- Sr4MnTiO8 in Cmmm, neutral Sr vacancy, site 4i at 0 0.35 0, Sr-rich: r2SCAN+U total magnetic moment change ΔM 2 Bohr magnetons